DFT results

| formula | space group | method | result |
|---|---|---|---|
| HfWV2O8 (hafnium tungsten vanadium oxide) | Cmm2, No. 35 | PBEsol | cell volume (Z = 2) 260.5 Å³; volume per atom 10.85 Å³ |
| Sb2S2Te | C2/m, No. 12 | r2SCAN+rVV10 | conventional cell volume 269.7 Å³; number of formula units Z 2 |
| ScGa2 | Imma | r2SCAN | unit cell volume (12 atoms) 212.3 Å³; volume per atom 17.69 Å³ |
| NaCuS | P4/nmm | r2SCAN | unit cell volume 99.42 Å³; number of formula units Z 2; volume per atom 16.57 Å³ |
| NaGaTe2 (sodium gallium telluride) | I4/mcm, No. 140 | PBEsol | conventional cell volume 442.5 Å³; number of atoms in the cell 16; volume per atom 27.66 Å³ |
| Zn3Ge3P4F4 | Imm2, No. 44 | PET-OMAD-S (machine-learned potential) | unit cell volume (28 atoms) 487.4 Å³; volume per atom 17.41 Å³ |
| Ti2CN | Cmmm, No. 65 | PET-OMat-S (machine-learned potential) | unit cell volume 79.04 Å³; number of atoms in the cell 8; volume per atom 9.880 Å³ |
| CaBa2Na3P2Sb | Amm2, No. 38 | PBEsol | cell volume V 496.6 Å³; number of atoms in the cell 18 |
| Cs5SbSe4Br2 | Amm2 | r2SCAN+rVV10 | unit-cell volume (Z = 2) 1069 Å³ |
| TiTa2O6 | C2/m | r2SCAN+U | cell volume (36 atoms) 414.7 Å³; volume per atom 11.52 Å³ |
| Cr3NbCN3 | P3m1, No. 156 | OFR2 | unit cell volume (Z = 1) 70.71 Å³; volume per atom 8.839 Å³ |
| AuAlSe2 | P63/mmc | SevenNet-0 (machine-learned potential) | conventional cell volume 192.2 Å³; number of atoms in the cell 8 |
| Ba2PtSn3 | Fmmm | r2SCAN | volume of the unit cell (48 atoms) 1590 Å³ |
| RbScTe2 (rubidium scandium telluride) | P63/mmc, No. 194 | LDA | unit cell volume (Z = 2) 253.4 Å³ |
| C4H9N | P21/c, No. 14 | r2SCAN+D3(BJ) | conventional cell volume 419.0 Å³; number of formula units Z 4; volume per atom 7.483 Å³ |
| Pb6Zr5Se16 | C2/m | rev-vdW-DF2 | unit cell volume (Z = 2) 1472 Å³ |
| MnPtNi6 | Pmm2 | PET-OMat-S (machine-learned potential) | cell volume V 94.00 Å³; number of formula units Z 1 |
| Pt2AuO6 | P42/mnm | r2SCAN | unit cell volume (Z = 2) 202.5 Å³ |
| CsSb2Se4 | P-1 | r2SCAN+rVV10 | volume of the unit cell (Z = 2) 434.8 Å³ |
| Cu2InGaO4 (copper indium gallium oxide) | P-3m1, No. 164 | PBE | unit cell volume 102.9 Å³; number of atoms in the cell 8 |
| ordered Sc0.5Ga0.5N | C2/m, No. 12 | PBE | volume of the unit cell 171.2 Å³; number of atoms in the cell 16; volume per atom 10.70 Å³ |
| MnP-type CrP | - | PBEsol | unit cell volume 93.80 Å³; number of atoms in the cell 8 |
| Sc2CS | P3m1 | MACE-MPA-0 (machine-learned potential) | unit cell volume (4 atoms) 76.92 Å³; volume per atom 19.23 Å³ |
| K5TaO5 (potassium tantalum oxide) | C2/c, No. 15 | r2SCAN | unit cell volume (Z = 4) 814.9 Å³ |
| La-Ir-Au compound La2IrAu | P21/m, No. 11 | r2SCAN | cell volume 207.3 Å³; number of formula units Z 2 |
| Ca3Cu2Br8 (calcium copper bromide) | C2/m, No. 12 | r2SCAN+rVV10 | unit cell volume 753.5 Å³; number of atoms in the cell 26; volume per atom 28.98 Å³ |
| Ga3AlAsP2Sb | Amm2 | PET-OMat-S (machine-learned potential) | unit cell volume 755.2 Å³; number of formula units Z 4; volume per atom 23.60 Å³ |
| B1 HfN | - | WC | cell volume (Z = 4) 91.86 Å³ |
| YZrNi4Al2 | P-6m2 | PET-OMat-S (machine-learned potential) | unit-cell volume 124.2 Å³; number of formula units Z 1 |
| Ti3GeSi5 | C2 | r2SCAN | unit-cell volume (Z = 2) 257.0 Å³ |
| Y4GaAlAs6 (yttrium gallium aluminum arsenide) | P3m1, No. 156 | MACE-MPA-0 (machine-learned potential) | unit cell volume 367.5 Å³; number of formula units Z 1; volume per atom 30.62 Å³ |
| KFePt2O6 | P-31m | r2SCAN+U | conventional cell volume 158.1 Å³; number of formula units Z 1 |